Simulation summary

## IrMoO5 (space group Amm2)
PET-MAD-S 1.6 (machine-learned potential) results
volume of the unit cell (Z = 2): 181.0 Å³

## wolframite-type indium vanadate
r²SCAN results
volume of the unit cell: 131.8 Å³
number of atoms in the cell: 12

## Ge3C4 (space group C2/m)
PET-OMAD-S (machine-learned potential) results
volume of the unit cell (28 atoms): 309.3 Å³

## CsTmCdTe3 (space group Cmcm)
GGA-PBE results
volume of the unit cell (24 atoms): 925.9 Å³

## GdPtCu3Zn (space group R3m)
r²SCAN+rVV10 results
volume of the unit cell (hexagonal axes): 261.9 Å³
number of formula units Z: 3

## AlNbTe (space group P4/nmm)
r²SCAN results
volume of the unit cell (Z = 2): 119.9 Å³

## BaSi3O7 (space group P21/c)
HSE results
volume of the unit cell (44 atoms): 670.6 Å³

## (C2H8N)2(Br2)Br2 (space group Pmna)
r²SCAN+D4 results
volume of the unit cell: 623.0 Å³
number of formula units Z: 2
volume per atom: 11.98 Å³

## Be5NbO6 (space group C2/m)
GGA-PBEsol results
volume of the unit cell: 182.2 Å³
number of atoms in the cell: 24
volume per atom: 7.590 Å³

## CaAl2Ga2O7 (space group P-1)
MACE-MPA-0+D3(BJ) (machine-learned potential) results
volume of the unit cell: 315.4 Å³
number of formula units Z: 2
volume per atom: 13.14 Å³

## RbTiO2 (space group I-42d)
r²SCAN results
volume of the unit cell: 276.8 Å³
number of atoms in the cell: 16

## RbBiZnTe3 (space group Cmcm)
HSE06+D3 results
volume of the unit cell: 775.9 Å³
number of formula units Z: 4

## Fe3Co3Ni (space group I4mm)
EAM (force field) results
volume of the unit cell: 158.8 Å³
number of formula units Z: 2
volume per atom: 11.34 Å³

## CsHgAs3O6 (space group R3)
GGA-PBEsol results
volume of the unit cell (hexagonal axes, Z = 3): 661.0 Å³
volume per atom: 20.03 Å³

## BeSnPAs (space group I212121)
GGA-PBEsol results
volume of the unit cell: 330.8 Å³
number of atoms in the cell: 16

## tetragonal CaTiO3 (space group I4/mcm)
r²SCAN results
volume of the unit cell: 225.0 Å³
number of atoms in the cell: 20

## Cd5Hg2S6Se (space group Imm2)
HSE results
volume of the unit cell (28 atoms): 730.8 Å³

## Cd8Zn3PdTe12 (space group P1)
r²SCAN+rVV10 results
volume of the unit cell (Z = 1): 771.8 Å³

## C2H5O6P (space group P21/c)
r²SCAN+rVV10 results
volume of the unit cell: 528.6 Å³
number of atoms in the cell: 56

## K3NaSn3Se8 (space group P4/nbm)
HSE06+D3 results
volume of the unit cell: 852.0 Å³
number of atoms in the cell: 30
volume per atom: 28.40 Å³

## Nb2Ru3 (space group I4/mmm)
HSEsol+SOC results
volume of the unit cell: 151.3 Å³
number of formula units Z: 2

## ordered GaAs0.5Sb0.5 (space group Cm)
PET-MAD-S 1.6 (machine-learned potential) results
volume of the unit cell: 413.3 Å³
number of atoms in the cell: 16

## Mg2SiO4 (space group Fd-3m)
GGA-PBEsol results
volume of the unit cell: 526.9 Å³
number of atoms in the cell: 56

## HfSnO4 (space group Pmc21)
GGA-PBEsol results
volume of the unit cell: 224.3 Å³
number of formula units Z: 2